WC predicts that Cr2NbN3 (space group Immm, #71) has a total magnetic moment of 4.38 μB per formula unit.

r²SCAN predicts that LiYGa4 (space group P-6m2, #187) has a total magnetic moment of 0.00 μB per formula unit.

r²SCAN+rVV10 predicts that NaBBr4 (space group P21/m) has a total magnetic moment of 0.00 μB per formula unit.

HSE12 predicts that MnMoP2 (space group P63/mmc) (remark: other calculations of this phase find no net moment) has a total magnetic moment of 2.78 μB per formula unit.

rev-vdW-DF2 gives Fe2Ni3Cu (space group P4/mmm, #123) (remark: another spin order may be lower) a total magnetic moment of 6.52 μB per formula unit.

r²SCAN predicts that Ba5Sb3 (space group P63/mcm, #193) (remark: the magnetic order is undecided) has a total magnetic moment of 1.00 μB per formula unit.

r²SCAN gives orthorhombic SrCuO2 a total magnetic moment of 0.00 μB per formula unit.

PBEsol+SOC gives Cu4P6N12O (space group I-43m, #217) (remark: another spin order may be lower) a total magnetic moment of 3.83 μB per formula unit.

r²SCAN predicts that Fe2Ga8AlIn (space group I4/m, #87) (remark: another spin order may be lower) has a total magnetic moment of 3.56 μB per formula unit.

r²SCAN+U gives Li4Co3Sn3Sb2O16 (space group Cm) a total magnetic moment of 0.00 μB per formula unit.

r²SCAN gives cesium dihydrogen arsenate (CsH2AsO4) (space group P21, #4) a total magnetic moment of 0.00 μB per formula unit.

r²SCAN gives BaCu3Ga5 (space group P4/mbm, #127) a total magnetic moment of 0.00 μB per formula unit.

LDA predicts that MnNbO4 (space group Cmmm) (remark: not the ground state) has a total magnetic moment of 4.00 μB per formula unit.

OFR2 gives Pd21Pb2P6 (space group Fm-3m, #225) a total magnetic moment of 0.00 μB per formula unit.

r²SCAN+rVV10 gives MgZn2S3 (space group Cc) a total magnetic moment of 0.00 μB per formula unit.

MGGAC gives MnCu5As (space group P4/mmm, #123) (remark: another spin order may be lower) a total magnetic moment of 4.37 μB per formula unit.

rev-vdW-DF2 gives BaMgH4 (space group Cmcm, #63) a total magnetic moment of 0.00 μB per formula unit.

r²SCAN gives Li3Ni4P4 (space group I4/mmm, #139) a total magnetic moment of 0.00 μB per formula unit.

r²SCAN predicts that LiEuAlF6 (space group P21/c, #14) (remark: the magnetic order is undecided) has a total magnetic moment of 7.00 μB per formula unit.

r²SCAN gives ScTh3P2O3N (space group P21/m) a total magnetic moment of 0.00 μB per formula unit.

r²SCAN gives CrAu3 (space group Pm-3m, #221) a total magnetic moment of 4.61 μB per formula unit.

r²SCAN gives Na2UTiO6 (space group R-3) a total magnetic moment of 0.00 μB per formula unit.

r²SCAN+U gives nickel trifluoride (NiF3) (space group P212121, #19) a total magnetic moment of 1.0 μB per formula unit.

r²SCAN gives copper metasilicate (CuSiO3) (space group Pmma, #51) a total magnetic moment of 0.00 μB per formula unit.